DFT results

With r2SCAN+U, we obtain for rutile-type FeF₂ an electron effective mass in the ab plane of 0.56 m₀ and an electron effective mass along c of 0.48 m₀.